TiFe4Ga3 (Pmmm) was studied in r2SCAN, where its magnetic moment equals 1.13 Bohr magnetons per atom.

SrCaIrO6 (P-31c, #163) was studied in r2SCAN, where its magnetic moment equals 0.11 Bohr magnetons per atom.

Within r2SCAN+U, Ag2V2O7 (C2/c, #15) is found to have a magnetic moment of 0.00 Bohr magnetons per atom.

Sr5Rh14B10 (Fmmm, #69) was studied in r2SCAN, where its magnetic moment equals 0.00 Bohr magnetons per atom.